When CuFeYSi2 [I-4m2] is calculated with r²SCAN, the energy above hull (E_hull) is 22 meV atom⁻¹, the E_coh is 4.99 eV/atom, the DOS(EF) is 0.41 per eV per atom, the unenhanced Sommerfeld coefficient γ is 4.80 mJ/(mol K²) and the crystallographic density Dx is 5.64 g/cm3.
When RhSc3O [I4/mcm] is calculated with r²SCAN, the energy above hull (E_hull) is 26 meV atom⁻¹, the E_coh is 5.78 eV/atom, the DOS(EF) is 0.74 per eV per atom, the unenhanced Sommerfeld coefficient γ is 8.65 mJ/(mol K²) and the crystallographic density Dx is 5.24 g/cm3.
We ran r2SCAN, harmonic, at constant volume on MgLa3O [Pm-3m] and found that its harmonic heat capacity CV at 298 K (r2SCAN) is 118.0 J/(mol K).
When FeMn [P4/nmm] is calculated with r²SCAN, the energy above hull (E_hull) is 82 meV atom⁻¹, the E_coh is 3.87 eV/atom, the DOS(EF) is 0.58 per eV per atom, the unenhanced Sommerfeld coefficient γ is 2.74 mJ/(mol K²) and the crystallographic density Dx is 7.01 g/cm3.
We ran PBEsol+DMFT on NiCaGe2 [Cmcm] and found that its Sommerfeld coefficient γ is 4.064 mJ/(mol K²).
When Ir5VZr6 [Cmmm] is calculated with r²SCAN, the energy above hull (E_hull) is 105 meV atom⁻¹, the E_coh is 6.96 eV/atom, the DOS(EF) is 0.60 per eV per atom, the unenhanced Sommerfeld coefficient γ is 17.0 mJ/(mol K²), the crystallographic density Dx is 12.16 g/cm3 and the formation enthalpy with spin-orbit coupling is -0.754 eV/atom.
When NiIrMnCr [Pmmm] is calculated with PBEsol+DMFT (remark: not the ground state), the Sommerfeld coefficient γ is 21.456 mJ/(mol K²).
When Cr2GaRbO8 [C2/m] is calculated with r²SCAN, the phonon entropy at 50 K is 30 J/(mol K), the phonon entropy at 100 K is 84 J/(mol K), the phonon entropy at 200 K is 184 J/(mol K), the phonon entropy at 298 K is 263 J/(mol K), the phonon entropy at 600 K is 434 J/(mol K) and the phonon entropy at 1000 K is 577 J/(mol K).
We ran PBEsol+DMFT on Sn2Au3Co3 [P-4m2] and found that its Sommerfeld coefficient γ is 18.792 mJ/(mol K²).
We ran r²SCAN on CuHoAs2 [P4/nmm] and found that its energy above hull (E_hull) is 0.0 meV atom⁻¹, its DOS(EF) is 0.19 per eV per atom, its unenhanced Sommerfeld coefficient γ is 1.80 mJ/(mol K²) and its crystallographic density Dx is 8.54 g/cm3.
When SnSi2As4 [P-42m] is calculated with r²SCAN, the phonon entropy at 50 K is 27.3 J/(mol K), the phonon entropy at 100 K is 77.0 J/(mol K), the phonon entropy at 200 K is 161.7 J/(mol K), the phonon entropy at 298 K is 222.6 J/(mol K), the phonon entropy at 600 K is 338.8 J/(mol K) and the phonon entropy at 1000 K is 426.3 J/(mol K).
When PdCoLaP2 [P4/nmm] is calculated with PBEsol+DMFT, the Sommerfeld coefficient γ is 4.745 mJ/(mol K²).
We ran PBEsol+DMFT on VRhSb [F-43m] (at 5 GPa) and found that its Sommerfeld coefficient γ is 25.980 mJ/(mol K²).
When ZnNi4Co2 [C2/m] is calculated with r²SCAN, the energy above hull (E_hull) is 55 meV atom⁻¹, the E_coh is 4.25 eV/atom, the DOS(EF) is 0.81 per eV per atom, the unenhanced Sommerfeld coefficient γ is 13.37 mJ/(mol K²) and the crystallographic density Dx is 9.12 g/cm3.
When FeSeS [Pmn2_1] is calculated with r²SCAN, the phonon entropy at 50 K is 1.8 J/(mol K), the phonon entropy at 100 K is 12.3 J/(mol K), the phonon entropy at 200 K is 41.4 J/(mol K), the phonon entropy at 298 K is 65.4 J/(mol K), the phonon entropy at 600 K is 113.7 J/(mol K) and the phonon entropy at 1000 K is 150.9 J/(mol K).
When SnAlZn2Rh4 [P4/mmm] is calculated with r²SCAN, the energy above hull (E_hull) is 6 meV atom⁻¹, the E_coh is 4.64 eV/atom, the DOS(EF) is 0.17 per eV per atom, the unenhanced Sommerfeld coefficient γ is 3.12 mJ/(mol K²), the crystallographic density Dx is 10.16 g/cm3 and the formation enthalpy with spin-orbit coupling is -0.696 eV/atom.
We ran r²SCAN on Ni4TiZr2Sb4 [I-42m] and found that its heat capacity at constant volume (50 K) is 62 J/(mol K), its heat capacity at constant volume (100 K) is 163 J/(mol K), its heat capacity at constant volume (200 K) is 236 J/(mol K), its heat capacity at constant volume (298 K) is 256 J/(mol K), its heat capacity at constant volume (600 K) is 270 J/(mol K) and its heat capacity at constant volume (1000 K) is 273 J/(mol K).
When NiAs-type TiSb is calculated with PBEsol+DMFT at 600 K with a fixed double counting, the relative DMFT spectral weight of the magnetic ions at the poorer gap edge (taken as 0 for no gap or a gap set by a wide band) is 0.00 % and the electronic heat capacity coefficient by DMFT is 6.76 mJ/(mol K²).
We ran PBEsol+DMFT on CoFe3Hf4 [Pmmm] and found that its Sommerfeld coefficient γ is 23.064 mJ/(mol K²).
We ran PBEsol+DMFT on Au2Ti [I4/mmm] and found that its Sommerfeld coefficient γ is 7.146 mJ/(mol K²).
We ran a learned potential, harmonic, at constant volume, without any electrons' part, on a structure that the potential relaxed and DFT didn't on Hf3CaN4 [Cmmm] and found that its constant-volume heat capacity CV at 298 K (MLIP, harmonic approximation) is 155.2 J/(mol K).
We ran r²SCAN on WC-type NbN [P-6m2] (at 7.5 GPa) and found that its absolute entropy at 298.15 K is 27.06 J/(mol K). Experimentally, NbN (phase not stated) at ambient pressure has a standard entropy of 34.5 J/(mol K) (298 K).
We ran r²SCAN on Au3Pt5 [Cmmm] and found that its energy above hull (E_hull) is 67 meV atom⁻¹, its E_coh is 4.77 eV/atom, its DOS(EF) is 0.88 per eV per atom, its unenhanced Sommerfeld coefficient γ is 16.64 mJ/(mol K²), its crystallographic density Dx is 20.24 g/cm3 and its formation enthalpy with spin-orbit coupling is 0.057 eV/atom.
When FeZn2SbO6 [R3] is calculated with r2SCAN+U, the heat capacity at constant volume (50 K) is 26 J/(mol K), the heat capacity at constant volume (100 K) is 78 J/(mol K), the heat capacity at constant volume (200 K) is 153 J/(mol K), the heat capacity at constant volume (298 K) is 192 J/(mol K), the heat capacity at constant volume (600 K) is 232 J/(mol K) and the heat capacity at constant volume (1000 K) is 243 J/(mol K).